Simulation summary

Within PBEsol, MoIrAl [Imma] is found to have a minimum optical phonon frequency ω_min at the Γ point (imaginary modes negative) of -58.46 1/cm.
Within PET-OMAD-S (machine-learned potential), SrCaSbI [R3m] is found to have a minimum optical phonon frequency ω_min at the Γ point (imaginary modes negative) of 51.21 1/cm, a lattice thermal conductivity at 300 K, averaged over x, y and z of 0.769 W/mK, a lattice contribution to the thermal conductivity normal to the c axis at 300 K of 0.812 W/mK, a κ_ph ∥ c at 300 K of 0.682 W/mK and a κ_l,avg (300 K, no isotope scattering) of 0.772 W/mK.
CsCd4As3 [P4/mmm] was studied in PET-OMAD-S (machine-learned potential), where its minimum optical phonon frequency ω_min at the Γ point (imaginary modes negative) equals 38.36 1/cm.
Cd3Hg2SeTe4 [R3m] was studied in PBEsol, where its minimum optical phonon frequency ω_min at the Γ point (imaginary modes negative) equals 16.88 1/cm, its lattice thermal conductivity at 300 K, averaged over x, y and z equals 1.700 W/mK, its lattice contribution to the thermal conductivity normal to the c axis at 300 K equals 1.893 W/mK and its κ_l,avg (300 K, no isotope scattering) equals 1.710 W/mK.
Within PBEsol, Mg4AuGa [I422] (on the lattice of Mg4CuGa) is found to have a minimum optical phonon frequency ω_min at the Γ point (imaginary modes negative) of 91.48 1/cm.
ordered Cd0.8Hg0.2Se [I-4m2] was studied in Stillinger-Weber (force field), where its minimum optical phonon frequency ω_min at the Γ point (imaginary modes negative) equals 46.71 1/cm.
Within r²SCAN, InNbO4 [P2/c] is found to have a minimum optical phonon frequency ω_min at the Γ point (imaginary modes negative) of 119.1 1/cm, a lattice thermal conductivity at 300 K, averaged over x, y and z of 9.779 W/mK and a κ_l,avg (300 K, no isotope scattering) of 9.786 W/mK.
Within r²SCAN, VP [Cmcm] is found to have a minimum optical phonon frequency ω_min at the Γ point (imaginary modes negative) of 155.4 1/cm.
Within HSE06, HfPd5 [Cmmm] is found to have a minimum optical phonon frequency ω_min at the Γ point (imaginary modes negative) of 105.0 1/cm.
Within SevenNet-0 (machine-learned potential), CsScGeBr6 [P312] is found to have a minimum optical phonon frequency ω_min at the Γ point (imaginary modes negative) of -39.18 1/cm.
Within HSE06, La3In2Al [P-3m1] is found to have a minimum optical phonon frequency ω_min at the Γ point (imaginary modes negative) of 63.37 1/cm.
V4Ni [C2/m] was studied in PBEsol, where its minimum optical phonon frequency ω_min at the Γ point (imaginary modes negative) equals 130.9 1/cm.
InAl4P4As [R3m] was studied in HSE06, where its minimum optical phonon frequency ω_min at the Γ point (imaginary modes negative) equals 52.27 1/cm.
SrCaCd [P4/nmm] was studied in HSEsol, where its minimum optical phonon frequency ω_min at the Γ point (imaginary modes negative) equals 56.72 1/cm.
Within HSE06, ordered W0.5Mo0.5O3 [R3m] (+2% uniaxial strain along [0001], other dimensions held) (remark: doubtful: two programs disagree under PBEsol) is found to have a minimum optical phonon frequency ω_min at the Γ point (imaginary modes negative) of 57.70 1/cm.
Within PBEsol, MgCdHg3S5 [R3m] (-1.5% biaxial strain in the (10-10) plane) is found to have a minimum optical phonon frequency ω_min at the Γ point (imaginary modes negative) of 18.49 1/cm.